RbKBaSr5 in Amm2 by r2SCAN meta-GGA -> conventional cell volume 1014 Å³, number of formula units Z 2
Zr2Pt2Al in P4/mbm by r2SCAN meta-GGA -> conventional cell volume 187.6 Å³, number of atoms in the cell 10
rock-salt mercury selenide by DFT-LDA -> conventional cell volume (Z = 4) 177.8 Å³, volume per atom 22.23 Å³
BaPt3CuAu in P-6m2 by r2SCAN meta-GGA -> conventional cell volume 115.8 Å³, number of atoms in the cell 6